First-principles data

Compound; Method; Interfacial energy [J/m^2]
scandium/Cd2SeTe(001) Schottky junction; r2SCAN; -2.13
RuB2 on Ga2AsSb(110); r2SCAN; 1.18
Ir on CdS(10-10); r2SCAN; 1.59
YSn3/AlGaN2(000-1) Schottky junction; r2SCAN; 0.43
Ti5Si3 on GaAs(110); r2SCAN; 0.84
TiRu on α-Ga2O3(0001); r2SCAN; 0.01
titanium aluminide/cadmium telluride (110) Schottky junction; r2SCAN; 0.85
PdSi on Si(001); r2SCAN; 1.03
Sc3Si5/indium phosphide (110) Schottky junction; r2SCAN; 0.207
molybdenum disilicide/In2AsP(110) Schottky junction; r2SCAN; 1.86
palladium monosilicide/InAlAs2(001) Schottky junction; r2SCAN; 0.667
nickel diantimonide/InAlAs2(110) Schottky junction; r2SCAN; 0.87